Calculated properties

La(SeO4)Cl (space group C2/m) by r²SCAN -> Cl 3p electron count per atom (filled states) 5.4, chlorine 3p band centre (filled states only, valence band top at zero) -0.84 eV, O 2p electron count per atom (filled states) 4.8, oxygen 2p band centre (filled states only, valence band top at zero) -2.98 eV
MnFe₂I₆Br₂ (space group P3̄) by r²SCAN+U+rVV10 -> Mn 3d electron count per atom (filled states) 5.3, manganese 3d band centre (filled states only, valence band top at zero) -3.87 eV, Fe 3d electron count per atom (filled states) 6.1, iron 3d band centre (filled states only, valence band top at zero) -5.55 eV, I 5p electron count per atom (filled states) 5.4, iodine 5p band centre (filled states only, valence band top at zero) -1.66 eV
CaRh₂GaSi (space group I4mm) by r²SCAN -> Rh 4d electron count per atom (filled states) 8.5, E_F-referenced center of mass of the occupied Rh 4d partial DOS -2.82 eV, Ga 4s electron count per atom (filled states) 1.3, E_F-referenced center of mass of the occupied Ga 4s partial DOS -6.68 eV, Ga 4p electron count per atom (filled states) 2.4, E_F-referenced center of mass of the occupied Ga 4p partial DOS -2.93 eV
Ti₃NbRu₄ (space group Pmmm) by r²SCAN -> Ti 3d electron count per atom (filled states) 2.7, E_F-referenced center of mass of the occupied Ti 3d partial DOS -3.00 eV, Nb 4d electron count per atom (filled states) 4.1, E_F-referenced center of mass of the occupied Nb 4d partial DOS -3.72 eV, Ru 4d electron count per atom (filled states) 7.3, E_F-referenced center of mass of the occupied Ru 4d partial DOS -3.42 eV